Simulation summary

MgSnO₂ (Pmm2), nanosheet, 1-layer
functional: SCAN+rVV10
cleavage energy: 0.32 J/m²

PtGeSeS₂ (C2/m)
functional: r2SCAN + spin-orbit coupling
remark: The undoped crystal's own electrons and holes change the coefficient by 10 μV/K or more up to 10¹⁸ per cm³ at 900 K, and the second set's often at heavier doping and lower temperature too. Those values hang on the gap, and on giving electrons and holes the same relaxation time. r2SCAN usually makes a gap too narrow. HSE06 gives these bands a gap of 1.72 eV
undoped Seebeck coefficient (third, 900 K): -338 μV/K